DFT results

K2S2O5 in P21/m by GGA-PBEsol => unit-cell volume 318.9 Å³, number of formula units Z 2, volume per atom 17.72 Å³
VCrGe2 in Fm-3m, #225 by r²SCAN => unit-cell volume 244.8 Å³, number of atoms in the cell 16
PbTaCSn in P3m1, #156 by PET-OMat-S (machine-learned potential) => unit-cell volume (Z = 1) 86.37 Å³
ordered Ga1.5Al0.5O3 in R3, #146 by GGA-PBE => unit-cell volume (hexagonal axes, 30 atoms) 292.4 Å³
Cs2LiBiI6 in Fm-3m, #225 by r²SCAN => unit-cell volume 1769 Å³, number of atoms in the cell 40
Ti2Ni5Pt in Cmcm by r²SCAN => unit-cell volume 387.2 Å³, number of formula units Z 4
AgVO2(SeO3) in Pbcm by r²SCAN => unit-cell volume (Z = 4) 436.8 Å³
La2Pt4AuAs3 in P-4m2, #115 by r²SCAN => unit-cell volume 201.5 Å³, number of formula units Z 1, volume per atom 20.15 Å³
Co4Mo3 in I4/mmm, #139 by EAM (force field) (remark: doubtful: it relaxed to a cell whose proportions differ from the given one's by over 8%) => unit-cell volume (Z = 2) 187.0 Å³, volume per atom 13.36 Å³
alpha-BaZrP2O8 by r²SCAN => unit-cell volume 360.7 Å³, number of formula units Z 2, volume per atom 15.03 Å³
ordered Li2HfMo0.5W0.5O6 in C2, #5 by MACE-MPA-0 (machine-learned potential) => unit-cell volume 512.3 Å³, number of atoms in the cell 40
Mg2ZnI6 in C2/m, #12 by HSE06+D3 => unit-cell volume (Z = 2) 623.6 Å³, volume per atom 34.65 Å³
Co6SiGe in Fm-3m by r²SCAN => unit-cell volume 360.5 Å³, number of atoms in the cell 32, volume per atom 11.26 Å³
TaNb2V3N6 in P-6 by GGA-PBEsol => unit-cell volume (Z = 1) 123.8 Å³
MnIn2OsO8 in Cmmm, #65 by r2SCAN+U => unit-cell volume 286.6 Å³, number of formula units Z 2, volume per atom 11.94 Å³
maslovite (BiPtTe) by r2SCAN+rVV10 => unit-cell volume 299.4 Å³, number of atoms in the cell 12
Ba2HfTe2Se2 in Pbam, #55 by r2SCAN+rVV10 => unit-cell volume (Z = 2) 475.2 Å³, volume per atom 33.94 Å³
VMn in Cmmm, #65 by r²SCAN => unit-cell volume (Z = 2) 53.92 Å³
LaSbAl2O6 in R3, #146 by GGA-PBEsol => unit-cell volume (hexagonal axes) 326.6 Å³, number of atoms in the cell 30
Zn in P6/mmm, #191 by PET-OMat-S (machine-learned potential) => unit-cell volume (3 atoms) 46.35 Å³
Cu2CdGeSeS3 in Cm, #8 by HSE => unit-cell volume 334.1 Å³, number of atoms in the cell 16
Tm3Au3Sb4 in I-43d, #220 by HSE => unit-cell volume 940.4 Å³, number of formula units Z 4
LaZn4 in I4/mmm, #139 by PET-OMat-S (machine-learned potential) => unit-cell volume 195.6 Å³, number of formula units Z 2
CsAuPo in Pmma, #51 by r2SCAN+rVV10 => unit-cell volume (6 atoms) 241.9 Å³